At the rVV10 level, trigonal TiSn$_2$Se$_6$ (P$\bar{3}$1m) shows a unit cell volume of 231.4 Å³ and a number of atoms in the cell of 9. According to SCAN, Sr2SO5 (C2/m) has a unit-cell volume (Z = 4) of 487.7 Å³. According to DFT (PBE), Ti2TaNb (F-43m) has a volume of the conventional unit cell of 283.5 Å³ and a number of formula units Z of 4. According to MS2, austenitic Ni$_2$MnGa has a volume of the unit cell of 190.7 Å³ and a number of formula units Z of 4. According to DFT (PBEsol), MgSiP2 (Pna21) has a unit cell volume of 333.4 Å³ and a number of atoms in the cell of 16. According to r2SCAN meta-GGA, tetragonal MgPd$_6$Cu$_2$ (P4$_2$/mnm) has a cell volume of 256.9 Å³ and a number of formula units Z of 2. At the PET-OMat-S (machine-learned potential) level, orthorhombic La$_3$Cu (Pnma) shows a volume of the conventional unit cell (16 atoms) of 498.7 Å³. According to HSE06 hybrid DFT, tetragonal KCuC$_2$ (P4/mmm) has a unit cell volume of 92.85 Å³, a number of formula units Z of 1 and a volume per atom of 23.21 Å³. At the r2SCAN meta-GGA level, Hf2NiAs (P21/m) shows a cell volume V of 136.4 Å³ and a number of atoms in the cell of 8. At the DFT (PBEsol) level, rhombohedral Tb-Ni-Cu-Zn compound TbNi3CuZn (R3m, #160) shows a volume of the conventional unit cell (hexagonal axes, 18 atoms) of 241.2 Å³ and a volume per atom of 13.40 Å³. At the DFT (PBEsol) level, orthorhombic WMo$_3$C$_4$ (Imm2) shows a unit-cell volume of 163.0 Å³ and a number of formula units Z of 2. At the r2SCAN meta-GGA level, quicklime (CaO) shows a unit-cell volume of 110.2 Å³ and a number of atoms in the cell of 8. At the r2SCAN meta-GGA level, KBiF4 (R-3m) shows a conventional cell volume (hexagonal axes) of 307.0 Å³ and a number of formula units Z of 3. At the Stillinger-Weber (force field) level, orthorhombic ordered Hg$_{0.4}$Zn$_{0.6}$Se (Imm2) shows a unit cell volume (20 atoms) of 495.7 Å³. At the PET-MAD-S 1.6+D3(BJ) (machine-learned potential) level, orthorhombic Cu$_2$BiSbS$_2$Cl$_4$ (Amm2) shows a cell volume of 423.9 Å³ and a number of atoms in the cell of 20. At the r2SCAN meta-GGA level, hexagonal YAu$_2$Al (P6$_3$/mmc) shows a volume of the conventional unit cell of 160.5 Å³ and a number of atoms in the cell of 8. At the DFT-LDA level, rhombohedral YTaC$_2$ (R$\bar{3}$m) shows a unit cell volume (hexagonal axes) of 150.4 Å³ and a number of formula units Z of 3. According to r2SCAN meta-GGA, tetragonal La$_2$YSi$_6$N$_{11}$ (P4bm) has a conventional cell volume of 492.8 Å³ and a number of atoms in the cell of 40. At the r2SCAN meta-GGA level, tetragonal Sr$_2$Ni$_3$RhAs$_4$ (P$\bar{4}$m2) shows a cell volume of 175.6 Å³ and a number of formula units Z of 1. According to r2SCAN meta-GGA, orthorhombic lithium triniobate (LiNb$_3$O$_8$) (Cmcm) has a cell volume V of 694.6 Å³, a number of atoms in the cell of 48 and a volume per atom of 14.47 Å³. According to r2SCAN meta-GGA, cubic Rb$_2$NaNF$_6$ (Fm$\bar{3}$m) has a unit cell volume of 557.4 Å³ and a number of atoms in the cell of 40. According to r2SCAN meta-GGA, orthorhombic Ca$_6$Au$_5$As (Immm) has a cell volume of 564.5 Å³ and a number of formula units Z of 2. According to r2SCAN meta-GGA, orthorhombic VW (Cmmm) has a volume of the unit cell (4 atoms) of 58.41 Å³. According to r2SCAN meta-GGA, EuCu3Se3 (R-3) has a cell volume V (hexagonal axes) of 870.2 Å³ and a number of formula units Z of 6.